Calculated properties

Task: estimate the r²SCAN+U result for tetragonal Co$_4$Rb$_3$O$_8$ (P-4).
Answer: volume of the unit cell 258.6 Å³ and number of atoms in the cell 15

Task: estimate the DFT (r2SCAN) result for tetragonal Co$_8$Tl$_3$KS$_8$ (P4/mmm).
Answer: volume of the unit cell 374.4 Å³ and number of formula units Z 1

Q: What does SevenNet-l3i5+D3(BJ) (machine-learned potential) give for monoclinic InSbF$_6$ (C2/m)?
A: The volume of the unit cell is 287.0 Å³ and the number of atoms in the cell is 16.

Q: What does DFT (r2SCAN) give for orthorhombic InZn$_2$MgSr (Imm2)?
A: The volume of the unit cell (Z = 2) is 236.7 Å³ and the volume per atom is 23.67 Å³.

Task: estimate the SevenNet-l3i5 (machine-learned potential) result for V5Ge (Cmmm).
Answer: volume of the unit cell 163.3 Å³ and number of formula units Z 2

Q: What does MACE-MPA-0 (machine-learned potential) give for orthorhombic BiLi$_4$K$_2$Sb (Pmm2)?
A: The volume of the unit cell is 229.7 Å³, the number of formula units Z is 1 and the volume per atom is 28.71 Å³.

Task: estimate the LAK result for orthorhombic Zn$_2$Ca (Imma).
Answer: volume of the unit cell (Z = 4) 258.8 Å³

Task: estimate the MACE-MPA-0 (machine-learned potential) result for cubic RuTiWTa (F-43m).
Answer: volume of the unit cell (Z = 4) 253.7 Å³ and volume per atom 15.85 Å³

Task: estimate the HSEsol result for orthorhombic barium dibromide (Pnma).
Answer: volume of the unit cell 396.2 Å³ and number of formula units Z 4

Task: estimate the PET-OMAD-S+D3(BJ) (machine-learned potential) result for W4S5Se3 (P3m1).
Answer: volume of the unit cell 208.6 Å³, number of atoms in the cell 12 and volume per atom 17.38 Å³

Q: What does r²SCAN+U give for cubic MoSc$_3$O$_6$ (Ia-3)?
A: The volume of the unit cell is 960.8 Å³ and the number of atoms in the cell is 80.

Task: estimate the DFT (r2SCAN) result for tetragonal Pd$_{13}$S$_4$ (P-42m).
Answer: volume of the unit cell (Z = 1) 293.8 Å³

Task: estimate the hybrid DFT (HSE06) result for Ba2MgH6 (Fm-3m).
Answer: volume of the unit cell (Z = 4) 525.9 Å³

Q: What does r²SCAN+rVV10 give for orthorhombic CuNbSiSb (Cmcm)?
A: The volume of the unit cell is 2634 Å³ and the number of atoms in the cell is 160.

Q: What does SevenNet-0 (machine-learned potential) give for AuAlS2 (P63/mmc)?
A: The volume of the unit cell is 160.9 Å³ and the number of atoms in the cell is 8.

Task: estimate the DFT-PBEsol result for tetragonal PdCaH$_2$ (P4/mmm).
Answer: volume of the unit cell 46.92 Å³ and number of formula units Z 1

Task: estimate the DFT-PBEsol result for orthorhombic NiTiGeSi (Pmn2$_1$).
Answer: volume of the unit cell (8 atoms) 107.7 Å³ and volume per atom 13.46 Å³

Task: estimate the r²SCAN+rVV10 result for orthorhombic Cs$_2$O (dicesium oxide) (Pbcn).
Answer: volume of the unit cell (Z = 4) 365.8 Å³

Task: estimate the DFT-PBE result for cubic cesium cadmium tribromide.
Answer: volume of the unit cell 177.3 Å³ and number of atoms in the cell 5

Task: estimate the r²SCAN+rVV10 result for tetragonal In$_8$Cd$_3$HgSe$_{16}$ (P-42m).
Answer: volume of the unit cell 800.2 Å³ and number of formula units Z 1

Task: estimate the MACE-MPA-0 (machine-learned potential) result for cubic In$_2$Ti$_6$ON (Fm-3m).
Answer: volume of the unit cell (Z = 4) 594.0 Å³ and volume per atom 14.85 Å³

Task: estimate the DFT (r2SCAN) result for cubic GaSn$_3$ (Pm-3m).
Answer: volume of the unit cell (4 atoms) 101.0 Å³

Q: What does DFT-PBE give for monoclinic Pt$_3$Ge (C2/m)?
A: The volume of the unit cell (16 atoms) is 252.2 Å³.

Q: What does HSE06+D3(BJ) give for trigonal W$_3$HfSe$_7$Te (P3m1)?
A: The volume of the unit cell (12 atoms) is 245.4 Å³.

Q: What does optPBE-vdW give for BaCuGe3 (I4mm)?
A: The volume of the unit cell (10 atoms) is 220.8 Å³.

Q: What does DFT (LDA) give for orthorhombic AlIn$_4$P$_4$Sb (Imm2)?
A: The volume of the unit cell is 511.7 Å³ and the number of atoms in the cell is 20.

Q: What does DFT (r2SCAN) give for orthorhombic KPF$_6$ (potassium hexafluorophosphate) (Cmc2$_1$)?
A: The volume of the unit cell (Z = 4) is 468.2 Å³.

Task: estimate the DFT (r2SCAN) result for Gd2LuMg2Si3O11N (I-4).
Answer: volume of the unit cell (160 atoms) 1773 Å³ and volume per atom 11.08 Å³

Task: estimate the DFT-PBE result for tetragonal Ca$_2$Li$_2$AsSb (P4mm).
Answer: volume of the unit cell 179.4 Å³ and number of formula units Z 1

Q: What does PET-OMat-S (machine-learned potential) give for trigonal GaScYN$_3$ (P3m1)?
A: The volume of the unit cell (6 atoms) is 71.95 Å³.

Q: What does DFT-PBEsol give for orthorhombic Ag$_2$Ba (Cmmm)?
A: The volume of the unit cell (6 atoms) is 169.3 Å³.

Q: What does DFT (r2SCAN) give for tetragonal GaAlAg$_2$Te$_4$ (I-4)?
A: The volume of the unit cell is 490.7 Å³, the number of formula units Z is 2 and the volume per atom is 30.67 Å³.